First-principles data

r²SCAN gives OsScSr₂O₆ double perovskite a m*h,b of 1.4 m₀ and a hole effective mass along a of 1.4 m₀.